{"compound": "RhIrPdPt", "space_group": "#160", "method": "r²SCAN", "mean Bader basin volume (Rh) [Å³]": 13.3, "mean Bader basin volume (Ir) [Å³]": 15.0, "mean Bader basin volume (Pd) [Å³]": 14.1, "mean Bader basin volume (Pt) [Å³]": 15.8}
{"compound": "CaLaN4", "space_group": "C2", "method": "r²SCAN", "mean Bader basin volume (Ca) [Å³]": 12.2, "mean Bader basin volume (La) [Å³]": 19.4, "mean Bader basin volume (N) [Å³]": 13.0}
{"compound": "NbMn4Fe", "space_group": "#216", "method": "r²SCAN", "mean Bader basin volume (Nb) [Å³]": 15.0, "mean Bader basin volume (Mn) [Å³]": 12.7, "mean Bader basin volume (Fe) [Å³]": 13.6}
{"compound": "MgPt4In3", "space_group": "I4/mmm", "method": "r²SCAN", "mean Bader basin volume (Mg) [Å³]": 5.4, "mean Bader basin volume (Pt) [Å³]": 22.0, "mean Bader basin volume (In) [Å³]": 14.8}